Simulation summary

Calculations on the (1 0 0) facet of ReSmBa2O6 in Fm-3m (terminated by SmReO4 over O) with r2SCAN meta-GGA yield a WF of 2.70 eV.

Calculations on In3AgSb2Te2 in P-4m2 (+1% biaxial strain parallel to (001)) with r2SCAN meta-GGA yield a volume of 35.0 Å3/atom.

With revTPSS, we obtain for TiAg3F7 in R3m a formation energy per atom of -1.95 eV atom⁻¹.

Calculations on AuYSe2 in C2/m with GGA-PBEsol yield a hole conductivity effective mass (directional harmonic mean) of 0.387 m₀, a G_VRH of 7.06 GPa, an E_VRH of 20.24 GPa, a Poisson's ratio ν_H in the Hill approximation of 0.432 and an isotropic aggregate V_P of 3.084 km s⁻¹.